Computed values

* Ba2CuTe2F2 (P-4m2): r²SCAN+rVV10 nearest neighbours (Cu–Te) 2.58 Å, nearest neighbours (Ba–F) 2.66 Å
* barium praseodymium platinum oxide BaPr2PtO5 (P4/mbm): DFT (r2SCAN) nearest neighbours (Pt–O) 2.01 Å, nearest neighbours (Pr–O) 2.34 Å, nearest neighbours (Ba–O) 2.98 Å